Crystal  Space group  System  observed  Theory  Remark  Result
B2NP  P-4m2  +2.4% biaxial strain in the (110) plane  -  r²SCAN  -  lowest optical phonon at the zone centre (negative if imaginary) 257.6 cm⁻¹; mean lattice thermal conductivity at 300 K 46.10 W/(m K); lattice thermal conductivity across the c axis at 300 K 50.70 W/(m K); lattice thermal conductivity along the c axis at 300 K 36.90 W/(m K); mean lattice thermal conductivity at 300 K with a single isotope of each element 47.89 W/(m K)
Ga2InN4Sb  R3m, #160  -  -  SevenNet-l3i5 (machine-learned potential)  -  lowest optical phonon at the zone centre (negative if imaginary) 30.59 cm⁻¹
B2 CuPd  Pm-3m, #221  -1.5% (111) biaxial strain, out-of-plane dimension fixed  -  MEAM (force field)  -  lowest optical phonon at the zone centre (negative if imaginary) 179.7 cm⁻¹
AuSn2  R-3m  +1.5% shear strain between [11-20] and [0001]  -  HSE  -  lowest optical phonon at the zone centre (negative if imaginary) 100.2 cm⁻¹
intermetallic Sc3ZnAl2  P4/mmm, #123  (110) in-plane biaxial strain of +1.5%  -  MACE-MPA-0 (machine-learned potential)  -  lowest optical phonon at the zone centre (negative if imaginary) 106.1 cm⁻¹
Cu4As (copper arsenide)  I4/m, #87  -  -  HSE  -  lowest optical phonon at the zone centre (negative if imaginary) 105.7 cm⁻¹
Cs2NaTaSe4 (cesium sodium tantalum selenide)  I-42m, #121  -  -  vdW-DF3-opt1  -  lowest optical phonon at the zone centre (negative if imaginary) 35.84 cm⁻¹
Ba4Ge3O10  I4/mmm, #139  uniaxial strain ∥ [110]: +0.75%  -  rigid-ion Morse (force field)  -  lowest optical phonon at the zone centre (negative if imaginary) 62.07 cm⁻¹
V2Ga3  C2/m  on the lattice of V2Al3  -  GGA-PBEsol  -  lowest optical phonon at the zone centre (negative if imaginary) 115.3 cm⁻¹
intermetallic NiTa7  P4/mmm, #123  -  -  r²SCAN  -  lowest optical phonon at the zone centre (negative if imaginary) 98.71 cm⁻¹
CsAuMnTe2 (cesium gold manganese telluride)  Cmme, #67  constrained to the CsAuHgTe2 lattice  -  GGA-PBEsol  -  lowest optical phonon at the zone centre (negative if imaginary) -26.00 cm⁻¹
KTaAs2 (potassium tantalum arsenide)  I-42d, #122  -  -  r²SCAN  -  lowest optical phonon at the zone centre (negative if imaginary) 23.98 cm⁻¹
CaN6 (calcium nitride)  Fddd, #70  -  -  GGA-PBEsol  -  lowest optical phonon at the zone centre (negative if imaginary) 64.62 cm⁻¹; mean electronic relative permittivity 3.224; long-wavelength refractive index (mean over directions) 1.795
B4NP3  Imm2, #44  (010) in-plane biaxial strain of +3%  -  rVV10  -  lowest optical phonon at the zone centre (negative if imaginary) 95.65 cm⁻¹
KNaTl2Si2 (potassium sodium thallium silicide)  P4mm, #99  -  -  GGA-PBEsol  -  lowest optical phonon at the zone centre (negative if imaginary) 57.53 cm⁻¹
Se3SiTl2  P-1, #2  -2.4% (001) biaxial strain, out-of-plane dimension fixed  -  HSE  -  lowest optical phonon at the zone centre (negative if imaginary) 24.44 cm⁻¹
intermetallic ScPt8  I4/mmm, #139  -  -  GGA-PBEsol  -  lowest optical phonon at the zone centre (negative if imaginary) 97.22 cm⁻¹
NiAuSn  I4/mmm  -  -  r²SCAN  -  lowest optical phonon at the zone centre (negative if imaginary) 62.90 cm⁻¹
tetragonal lanthanum vanadate  -  -  -  r²SCAN  -  lowest optical phonon at the zone centre (negative if imaginary) 83.55 cm⁻¹; mean lattice thermal conductivity at 300 K 8.102 W/(m K); lattice thermal conductivity across the c axis at 300 K 7.185 W/(m K); lattice thermal conductivity along the c axis at 300 K 9.936 W/(m K); mean lattice thermal conductivity at 300 K with a single isotope of each element 8.110 W/(m K)
CsS2Sb  R-3m, #166  -  -  vdW-DF-C09  -  lowest optical phonon at the zone centre (negative if imaginary) 50.29 cm⁻¹
intermetallic MgNbAl4  F-43m, #216  -  -  HSE  -  lowest optical phonon at the zone centre (negative if imaginary) 93.86 cm⁻¹
Pb2MgSnS4 (lead magnesium tin sulfide)  P2/m, #10  constrained to the Pb2MgSnSe4 lattice  -  PET-OMAD-S (machine-learned potential)  -  lowest optical phonon at the zone centre (negative if imaginary) -57.68 cm⁻¹
Ag3Cu  Pm-3m  -  -  EAM (force field)  -  lowest optical phonon at the zone centre (negative if imaginary) 112.7 cm⁻¹
GePb3Sn2  P3m1, #156  -  -  r²SCAN  -  lowest optical phonon at the zone centre (negative if imaginary) 22.65 cm⁻¹
Mn7Sn  I4/mmm  -  -  r²SCAN  not the ground state; doubtful  lowest optical phonon at the zone centre (negative if imaginary) 117.7 cm⁻¹
Zr2CuAs4  P-4m2  -1.5% biaxial strain in the (001) plane  -  GGA-PBEsol  -  lowest optical phonon at the zone centre (negative if imaginary) 80.22 cm⁻¹
NbSe2Te2W  P3m1, #156  -  -  r2SCAN+rVV10  -  lowest optical phonon at the zone centre (negative if imaginary) 21.73 cm⁻¹
InNbO4  F-43m  -  -  r2SCAN+D3(BJ)  -  lowest optical phonon at the zone centre (negative if imaginary) -26.73 cm⁻¹; mean electronic relative permittivity 2.296; long-wavelength refractive index (mean over directions) 1.515; birefringence (extraordinary less ordinary index) 0.000
alpha-germanium telluride  -  (0001) in-plane biaxial strain of +1%  unstrained GeTe (R3m): thermal conductivity = 5.9 W/(m K)  GGA-PBEsol  -  lowest optical phonon at the zone centre (negative if imaginary) 61.92 cm⁻¹; lattice thermal conductivity along the c axis at 300 K 3.132 W/(m K)
CsZn2I5 (cesium zinc iodide)  C2, #5  -  -  GAM  -  lowest optical phonon at the zone centre (negative if imaginary) 16.38 cm⁻¹
intermetallic LiPd2In  Fm-3m, #225  -  -  PET-OMAD-S (machine-learned potential)  -  lowest optical phonon at the zone centre (negative if imaginary) 125.2 cm⁻¹
Mg2AuAlTe4 (magnesium gold aluminum telluride)  I-42m, #121  -  -  GGA-PBEsol  -  lowest optical phonon at the zone centre (negative if imaginary) 27.30 cm⁻¹